According to r²SCAN+rVV10, BrCd₂HS₄Zn₂ [No. 11] has a volume of the conventional unit cell of 442.0 Å³ and a number of atoms in the cell of 20.